First-principles data

crystal, symmetry, method, result
tetragonal ScPdAg2 intermetallic, "I4/mmm, tetragonal", "r²SCAN, harmonic", "first phonon band gap edge ratio from r2SCAN (upper/lower, 1 when there is no gap) 1; r2SCAN zero-point vibrational energy 25.4 meV atom⁻¹; lattice vibrational entropy (r2SCAN, T = 298 K) 150.4 J/(mol K)"
orthorhombic barium magnesium silicide Ba3MgSi2, "Ibam, orthorhombic", DFT-r2SCAN, molar heat capacity at constant volume at 50 K 65.4 J/(mol K); molar heat capacity at constant volume at 100 K 109.8 J/(mol K); molar heat capacity at constant volume at 200 K 136.8 J/(mol K); molar heat capacity at constant volume at 298 K 143.4 J/(mol K); molar heat capacity at constant volume at 600 K 148.2 J/(mol K); molar heat capacity at constant volume at 1000 K 149.4 J/(mol K)
orthorhombic Y6Pd5Au intermetallic, "Immm, orthorhombic", DFT-r2SCAN, convex hull distance ΔE_hull 40 meV atom⁻¹; cohesive energy (E_coh) 4.94 eV/atom; N(E_F) 0.63 per eV per atom; bare Sommerfeld coefficient 17.9 mJ/(mol K²); ρ 8.06 g/cm3; heat of formation with spin-orbit effects included -0.892 eV/atom
orthorhombic Sr2Pd3In5 intermetallic, "Cmc21, orthorhombic", DFT-r2SCAN, convex hull distance ΔE_hull 45 meV atom⁻¹; cohesive energy (E_coh) 3.42 eV/atom; N(E_F) 0.48 per eV per atom; bare Sommerfeld coefficient 11.3 mJ/(mol K²); ρ 7.61 g/cm3